When Sr₂Pt₄As₃ (I-4m2) is calculated with r2SCAN, the bulk resistivity times mean free path along the axis where the product is largest is 68.8 ×10⁻¹⁶ Ω m². When La₂MgGa₆ (P-3m1) is calculated with r2SCAN, the bulk resistivity times mean free path along the axis where the product is largest is 36.7 ×10⁻¹⁶ Ω m². When YPtAl4Ge2 (R-3m) is calculated with r2SCAN, the bulk resistivity times mean free path along the axis where the product is largest is 71.9 ×10⁻¹⁶ Ω m². When CoPdTe₄ (C2/m) is calculated with r2SCAN+rVV10, the bulk resistivity times mean free path along the axis where the product is largest is 33.6 ×10⁻¹⁶ Ω m². We ran r2SCAN on SrCuVSe3 (P21/m) and found that its bulk resistivity times mean free path along the axis where the product is largest is 261 ×10⁻¹⁶ Ω m² and its spin polarisation of the current is 100 %. When Hf₂Be₁₇ (R-3m) is calculated with r2SCAN, the bulk resistivity times mean free path along the axis where the product is largest is 19.2 ×10⁻¹⁶ Ω m². We ran r2SCAN on Sc2Pd5In (Pbam) and found that its bulk resistivity times mean free path along the axis where the product is largest is 27.3 ×10⁻¹⁶ Ω m². When Sr₂Rh₃Ge₅ (Ibam) is calculated with r2SCAN, the bulk resistivity times mean free path along the axis where the product is largest is 33.2 ×10⁻¹⁶ Ω m².